According to r2SCAN, La6FeIn2 (I4/mmm) (remark: metallic, and in good metals electrons carry most of the heat) has a ratio of bulk modulus to shear modulus of 1.75, a longitudinal sound velocity vL of 3.09 km/s, a transverse speed of sound of 1.76 km/s, an average sound velocity of 1.96 km/s, a Debye temperature θD of 184 K and a lower limit of lattice thermal conductivity of 0.37 W/(m·K). At the r2SCAN level, ZnAl2Se2S2 (Pm) shows a ratio of bulk modulus to shear modulus of 1.72, a longitudinal sound velocity vL of 4.70 km/s, a transverse speed of sound of 2.69 km/s, an average sound velocity of 2.99 km/s, a Debye temperature θD of 313 K and a lower limit of lattice thermal conductivity of 0.69 W/(m·K).